Calculated properties

[DFT-r2SCAN] Ga8 In3 Sn3 (space group Immm): unit-cell volume = 629.4 Å³, number of atoms in the cell = 28
[r2SCAN+U] Mn2 Mo1 O6 V1 (space group P1): conventional cell volume = 108.8 Å³, number of formula units Z = 1, volume per atom = 10.88 Å³
[DFT-PBEsol] Ag2AlGaTe4 (space group Pc): volume of the unit cell = 476.7 Å³, number of formula units Z = 2
[PET-OMat-S (machine-learned potential)] CePdBi (space group P63/mmc): cell volume V = 156.7 Å³, number of formula units Z = 2, volume per atom = 26.11 Å³
[DFT-r2SCAN] Co1 Ru5 W2 (space group Amm2): cell volume V = 218.1 Å³, number of formula units Z = 2
[DFT-r2SCAN] TlCdVO4 (space group P63): unit cell volume (Z = 2) = 261.8 Å³
[r2SCAN+rVV10] Cl5 Cs1 Pb2 (space group Immm): cell volume = 485.8 Å³, number of atoms in the cell = 16, volume per atom = 30.36 Å³
[DFT-r2SCAN] Sn3Ge6Si5 (space group R3m): volume of the conventional unit cell (hexagonal axes, 42 atoms) = 1016 Å³, volume per atom = 24.19 Å³